Simulation summary

Q: What does r2SCAN+rVV10 give for Cu6NbWTe8 (P-4m2)?
A: The Fermi-level DOS including spin-orbit effects is 0.34 per eV per atom.

Task: estimate the r²SCAN result for Pd2ZnSi2 (C2/m).
Answer: volume-normalized absorption cross section of a small nanosphere in water (400–700 nm) 15 μm²/μm³ and volume-normalized absorption cross section of a small nanosphere in water (700–1350 nm) 6.5 μm²/μm³

Task: estimate the r2SCAN+rVV10 result for In4As3Se (I-42m).
Answer: volume-normalized absorption cross section of a small nanosphere in water (400–700 nm) 4.4 μm²/μm³ and volume-normalized absorption cross section of a small nanosphere in water (700–1350 nm) 15 μm²/μm³

Task: estimate the r²SCAN result for Sc$_{2}$CuZn$_{2}$ (C2/m).
Answer: free-carrier plasma energy without interband screening 3.47 eV, minimum unscreened plasma energy over polarizations 2.44 eV, first (lowest) plasmon energy 12.91 eV, plasmonic quality factor −ε$_{1}$/ε$_{2}$ at 633 nm 0.63, fraction of incident sunlight absorbed by an opaque specimen 38 % and visible transmittance T$_{vis}$ at a film thickness of 10 nm 38 %